First-principles data

When Nb₂InSn₃ in Fdd2 is calculated with DFT-r2SCAN, the unit-cell volume is 1100 Å³ and the number of formula units Z is 8. We ran DFT-PBEsol on TaPd₂Au in I4/mmm and found that its unit-cell volume (Z = 2) is 124.1 Å³. When In7P5Sb2 in R3m is calculated with optB88-vdW, the cell volume (hexagonal axes, 42 atoms) is 1240 Å³. We ran DFT-r2SCAN on Sc2N4Te in Fd-3m and found that its volume of the unit cell is 702.8 Å³ and its number of formula units Z is 8. We ran DFT-PBEsol on Mg₂Zr₂Hg in I4/mmm and found that its cell volume V is 213.1 Å³ and its number of atoms in the cell is 10. We ran MACE-MPA-0 (machine-learned potential) on Lu2InSn3O6 in C2/m and found that its unit-cell volume (Z = 2) is 399.1 Å³ and its volume per atom is 16.63 Å³. When V₂WMn₂ in R3̄m is calculated with PET-OMat-S (machine-learned potential), the unit cell volume (hexagonal axes, Z = 3) is 192.9 Å³ and the volume per atom is 12.86 Å³. We ran DFT-PBEsol on Pb₂CGe in R3m and found that its unit cell volume (hexagonal axes, 12 atoms) is 306.4 Å³. When lanthanum hexaboride in Pm3̄m is calculated with DFT-PBEsol, the volume of the unit cell (7 atoms) is 70.49 Å³ and the volume per atom is 10.07 Å³. When copper aluminum diselenide in P4₂/m is calculated with r²SCAN+D3(BJ), the volume of the unit cell is 198.8 Å³, the number of formula units Z is 2 and the volume per atom is 24.85 Å³. When PdAuRe2N4 in Pmm2 is calculated with DFT-r2SCAN, the unit cell volume (Z = 1) is 91.28 Å³ and the volume per atom is 11.41 Å³. When TiAu₂ in I4/mmm is calculated with vdW-DF-cx, the cell volume V (Z = 2) is 99.12 Å³. When ScMg3 in Pm-3m is calculated with DFT (LDA), the unit cell volume is 86.12 Å³, the number of atoms in the cell is 4 and the volume per atom is 21.53 Å³. When Ti₃VSi₄ in Pmmm is calculated with DFT (LDA), the volume of the unit cell is 107.9 Å³ and the number of formula units Z is 1. When Y₁₆Sc₃Al₅O₃₆ in P1 is calculated with DFT (LDA), the unit cell volume is 800.7 Å³ and the number of formula units Z is 1. When NbVC in P3m1 is calculated with DFT-r2SCAN, the unit cell volume (Z = 1) is 37.49 Å³. When CsScUS₅ in Cmcm is calculated with r²SCAN+rVV10, the volume of the conventional unit cell (32 atoms) is 821.1 Å³. We ran DFT-PBEsol on BeHg₄S₅ in I4̄ and found that its unit cell volume (Z = 2) is 449.6 Å³. We ran DFT-r2SCAN on Y₈Bi₂TeS₅ in Immm and found that its cell volume V is 797.7 Å³ and its number of atoms in the cell is 32. We ran DFT-PBEsol on V₂Rh₃Pt in Cmmm and found that its unit-cell volume is 161.7 Å³, its number of formula units Z is 2 and its volume per atom is 13.48 Å³. We ran PET-MAD-S 1.6 (machine-learned potential) on InAuSb₂ in R3m and found that its unit cell volume (hexagonal axes, Z = 3) is 381.0 Å³ and its volume per atom is 31.75 Å³. We ran DFT (LDA) on Cs₃Sc₂AlSb₃H₃ in R3 and found that its unit cell volume (hexagonal axes) is 1056 Å³ and its number of formula units Z is 3. We ran PET-OMat-S (machine-learned potential) on BeHg2SSe2 in P3m1 and found that its unit cell volume (Z = 1) is 121.5 Å³ and its volume per atom is 20.25 Å³. When AlGa₂N₂As in I4̄m2 is calculated with DFT-PBE, the unit cell volume (12 atoms) is 175.0 Å³.